Task: estimate the PBEsol+SOC result for LaCrCl2F4 (I4/mmm).
Answer: largest spin moment on one atom 2.782 μB and largest orbital moment on one atom, in size 0.044 μB